Simulation summary

Compound & Space group & Theory & Result \\
\hline
ZrNi & Pm-3m & CHGNet 0.3.0 (machine-learned potential) & cell volume V 33.08 Å³; number of formula units Z 1 \\
stannite-type HgCu$_{2}$GeTe$_{4}$ & - & r2SCAN+rVV10 & volume of the unit cell (16 atoms) 451.7 Å³ \\
AlB$_{2}$P$_{3}$ & Cmcm & rev-vdW-DF2 & unit cell volume 429.0 Å³; number of atoms in the cell 24 \\
ordered In$_{0.6}$Al$_{0.4}$P & R3m & DFT (PBEsol) & unit-cell volume (hexagonal axes) 700.1 Å³; number of atoms in the cell 30 \\
Pd$_{8}$Ti & I4/mmm & DFT (r2SCAN) & cell volume (Z = 2) 268.1 Å³ \\
InAuNiSn & P3m1 & DFT-LDA & unit cell volume (Z = 1) 74.40 Å³; volume per atom 18.60 Å³ \\
CuNiSeTe & R3m & PET-MAD-S 1.6 (machine-learned potential) & cell volume V (hexagonal axes, Z = 3) 214.3 Å³ \\
YHI$_{2}$ & R3m & PET-OMat-S+D3(BJ) (machine-learned potential) & unit cell volume (hexagonal axes, Z = 3) 308.0 Å³ \\
Cs3V7O16 & R3m & r2SCAN+U & volume of the conventional unit cell (hexagonal axes) 1498 Å³; number of atoms in the cell 78; volume per atom 19.20 Å³ \\
ordered K$_{0.25}$Li$_{1.75}$O & P-43m & DFT (r2SCAN) & cell volume (12 atoms) 119.0 Å³ \\
Au$_{6}$Ag & R-3 & DFT (r2SCAN) & cell volume (hexagonal axes, 21 atoms) 369.4 Å³; volume per atom 17.59 Å³ \\
cubic antiperovskite InMn$_{3}$N & - & hybrid DFT (HSE06) & conventional cell volume (Z = 1) 79.08 Å³; volume per atom 15.82 Å³ \\
SnSe & Pmn2$_{1}$ & DFT (r2SCAN) & unit cell volume 118.4 Å³; number of atoms in the cell 4 \\
BeCa$_{3}$N$_{2}$O & P4/mmm & DFT (r2SCAN) & unit cell volume 100.2 Å³; number of atoms in the cell 7 \\
PtTiSi$_{2}$ & Pmn2$_{1}$ & DFT (PBE) & unit cell volume 124.2 Å³; number of atoms in the cell 8 \\
Bi2Se & P-3m1 & DFT (r2SCAN) & cell volume 378.9 Å³; number of atoms in the cell 12 \\